Computed values

We ran G0W0@r²SCAN (with r²SCAN's spin-orbit coupling added) on Cd3Li2GeTe3Se2S (space group P1) and found that its theoretical spin-orbit-corrected G0W0 minimum direct gap is 1.97 eV.
When AlBeNaTe3 (space group Cc) is calculated with G0W0@r²SCAN (with r²SCAN's spin-orbit coupling added), the theoretical spin-orbit-corrected G0W0 minimum direct gap is 3.69 eV and the theoretical Eg,dir − Eg (G0W0+SOC) is 0.17 eV.